Calculated properties

r2SCAN+U gives BaSm2NiO5 in Immm a hole effective mass along the a axis of 0.76 m_0, an effective mass of holes in the c direction of 4.1 m_0 and a hole effective mass along [010] of 12 m_0. r2SCAN+U gives Cr3Li4MnO8 in C2/m, no. 12 a hole effective mass along [010] of 6.2 m_0 and a hole effective mass along the a axis of 8.0 m_0. r2SCAN+U+rVV10 gives TlCo2SbCl8 in C2/m a hole effective mass along [010] of 3.5 m_0, an effective mass of holes in a direction inclined at 6° to [10−1] of 4.3 m_0 and an effective hole mass m_h parallel to [101] of 14 m_0. r²SCAN gives CsH6IrPb in P3m1, no. 156 a basal-plane hole effective mass of 5.0 m_0 and an effective mass of holes in the c direction of 3.0 m_0. r²SCAN predicts that gallium metaphosphate in Cc, no. 9 has a m_h* (10° from a*) of 3.1 m_0, a hole effective mass along [010] of 12 m_0 and a m_h* (10° from c) of 16 m_0. r2SCAN+rVV10 gives Cr2SeSBr2 in Pmm2 a hole effective mass along [010] of 0.24 m_0, a hole effective mass along the a axis of 2.8 m_0 and an effective mass of holes in the c direction of 8.4 m_0. r²SCAN gives F6HSnTl in P1, no. 1 an effective mass of holes in a direction inclined at 3° to [01−1] of 2.4 m_0, an effective mass of holes in a direction inclined at 2° to [011] of 3.8 m_0 and a m_h* (3° from a*) of 17 m_0. r²SCAN predicts that Zn(HSeO3)2 in P21/c has an effective mass of holes in the c direction of 2.6 m_0, a hole effective mass along [010] of 7.4 m_0 and an effective mass of holes normal to the (100) plane of 16 m_0. r2SCAN+rVV10 gives AlAs2Fr2Li in Ibam, no. 72 a hole effective mass along the a axis of 1.1 m_0 and an effective mass of holes in the c direction of 2.4 m_0. r²SCAN predicts that Ba7Nb4O21Ti2 in R-3m, no. 166 has a basal-plane hole effective mass of 3.2 m_0 and an effective mass of holes in the c direction of 14 m_0. r2SCAN+rVV10 predicts that K4Te8UY3 in R-3m, no. 166 has a basal-plane hole effective mass of 6.4 m_0. r2SCAN+U predicts that Co2(PO4)Cl in C2/c has a hole effective mass at 7° from the a axis of 3.9 m_0, a hole effective mass along [010] of 4.9 m_0 and a m_h* (7° from c*) of 10 m_0.